Simulation summary

* ThS2 (space group P-62m): r2SCAN unit-cell volume 202.2 Å³, number of formula units Z 3